{"compound": "K3LiNp2Se6", "space_group": "C2/m", "method": "r²SCAN+rVV10 shifted to the HSE06 gap", "calculated absorption onset energy minus bandgap [eV]": 0.05, "energy at which direct absorption first reaches 10 per micrometre [eV]": 2.97, "direct absorption coefficient at 589 nm [per μm]": 0.00, "photovoltaic efficiency limit of a 0.5 μm film from direct optical transitions [%]": 15.2}
{"compound": "Sc₂S₃", "space_group": "Fddd", "method": "r²SCAN shifted to the HSE06 gap", "calculated absorption onset energy minus bandgap [eV]": 0.81, "energy at which direct absorption first reaches 10 per micrometre [eV]": 3.15, "direct absorption coefficient at 589 nm [per μm]": 0.00, "photovoltaic efficiency limit of a 0.5 μm film from direct optical transitions [%]": 6.1}
{"compound": "CaLa₂H₈", "space_group": "Immm", "method": "r²SCAN shifted to the HSE06 gap", "calculated absorption onset energy minus bandgap [eV]": 0.82, "energy at which direct absorption first reaches 10 per micrometre [eV]": 3.07, "direct absorption coefficient at 589 nm [per μm]": 0.00, "photovoltaic efficiency limit of a 0.5 μm film from direct optical transitions [%]": 4.2}
{"compound": "RbAuSe2", "space_group": "P4/mbm", "method": "r²SCAN+rVV10 shifted to the HSE06 gap", "calculated absorption onset energy minus bandgap [eV]": 0.42, "energy at which direct absorption first reaches 10 per micrometre [eV]": 2.53, "direct absorption coefficient at 589 nm [per μm]": 0.00, "photovoltaic efficiency limit of a 0.5 μm film from direct optical transitions [%]": 14.5}
{"compound": "Na3Pu3TeS8", "space_group": "R-3m", "method": "r²SCAN shifted to the HSE06 gap", "calculated absorption onset energy minus bandgap [eV]": 0.21, "direct absorption coefficient at 589 nm [per μm]": 0.00, "photovoltaic efficiency limit of a 0.5 μm film from direct optical transitions [%]": 15.8}
{"compound": "Ag₂SiS₃", "space_group": "Cc", "method": "r²SCAN shifted to the HSE06 gap", "calculated absorption onset energy minus bandgap [eV]": 0.26, "energy at which direct absorption first reaches 10 per micrometre [eV]": 3.47, "direct absorption coefficient at 589 nm [per μm]": 0.00, "photovoltaic efficiency limit of a 0.5 μm film from direct optical transitions [%]": 8.2}
{"compound": "BaAg₂SiSe₂S₂", "space_group": "Fmm2", "method": "r²SCAN+rVV10 shifted to the HSE06 gap", "calculated absorption onset energy minus bandgap [eV]": 1.25, "energy at which direct absorption first reaches 10 per micrometre [eV]": 3.34, "direct absorption coefficient at 589 nm [per μm]": 0.00, "photovoltaic efficiency limit of a 0.5 μm film from direct optical transitions [%]": 3.7}
{"compound": "FeMo₂Se₄", "space_group": "P1̄", "method": "r²SCAN shifted to the HSE06 gap", "calculated absorption onset energy minus bandgap [eV]": 0.01, "energy at which direct absorption first reaches 10 per micrometre [eV]": 1.46, "direct absorption coefficient at 589 nm [per μm]": 29, "photovoltaic efficiency limit of a 0.5 μm film from direct optical transitions [%]": 30.9}
{"compound": "ZnGeSe₂", "space_group": "R3m", "method": "r²SCAN+rVV10 shifted to the HSE06 gap", "calculated absorption onset energy minus bandgap [eV]": 0.19, "energy at which direct absorption first reaches 10 per micrometre [eV]": 2.36, "direct absorption coefficient at 589 nm [per μm]": 2.8, "photovoltaic efficiency limit of a 0.5 μm film from direct optical transitions [%]": 23.3}
{"compound": "NaSbI₄", "space_group": "C2/m", "method": "r²SCAN+rVV10 shifted to the HSE06 gap", "calculated absorption onset energy minus bandgap [eV]": 0.19, "energy at which direct absorption first reaches 10 per micrometre [eV]": 2.56, "direct absorption coefficient at 589 nm [per μm]": 0.00, "photovoltaic efficiency limit of a 0.5 μm film from direct optical transitions [%]": 16.3}
{"compound": "PrHoS3", "space_group": "Cmcm", "method": "r²SCAN shifted to the HSE06 gap", "remark": "4f levels left out", "calculated absorption onset energy minus bandgap [eV]": 1.01, "energy at which direct absorption first reaches 10 per micrometre [eV]": 3.13, "direct absorption coefficient at 589 nm [per μm]": 0.051, "photovoltaic efficiency limit of a 0.5 μm film from direct optical transitions [%]": 8.0}
{"compound": "Rb₃HoSc₂Te₆", "space_group": "C2/m", "method": "r²SCAN+rVV10 shifted to the HSE06 gap", "remark": "4f levels left out", "calculated absorption onset energy minus bandgap [eV]": 0.71, "energy at which direct absorption first reaches 10 per micrometre [eV]": 2.53, "direct absorption coefficient at 589 nm [per μm]": 0.00, "photovoltaic efficiency limit of a 0.5 μm film from direct optical transitions [%]": 9.2}
{"compound": "Tl2S5", "space_group": "P212121", "method": "r²SCAN+rVV10 shifted to the HSE06 gap", "calculated absorption onset energy minus bandgap [eV]": 0.16, "energy at which direct absorption first reaches 10 per micrometre [eV]": 2.68, "direct absorption coefficient at 589 nm [per μm]": 0.00, "photovoltaic efficiency limit of a 0.5 μm film from direct optical transitions [%]": 10.6}
{"compound": "AcSeS", "space_group": "P2₁/c", "method": "r²SCAN+rVV10 shifted to the HSE06 gap", "calculated absorption onset energy minus bandgap [eV]": 1.34, "energy at which direct absorption first reaches 10 per micrometre [eV]": 2.13, "direct absorption coefficient at 589 nm [per μm]": 2.0, "photovoltaic efficiency limit of a 0.5 μm film from direct optical transitions [%]": 5.0}
{"compound": "Ag₂In₂SiSe₆", "space_group": "Cc", "method": "r²SCAN+rVV10 shifted to the HSE06 gap", "calculated absorption onset energy minus bandgap [eV]": 0.31, "energy at which direct absorption first reaches 10 per micrometre [eV]": 2.95, "direct absorption coefficient at 589 nm [per μm]": 4.1, "photovoltaic efficiency limit of a 0.5 μm film from direct optical transitions [%]": 23.0}
{"compound": "NaIn4I5", "space_group": "I4/m", "method": "r²SCAN+rVV10 shifted to the HSE06 gap", "calculated absorption onset energy minus bandgap [eV]": 0.02, "energy at which direct absorption first reaches 10 per micrometre [eV]": 2.66, "direct absorption coefficient at 589 nm [per μm]": 0.63, "photovoltaic efficiency limit of a 0.5 μm film from direct optical transitions [%]": 19.7}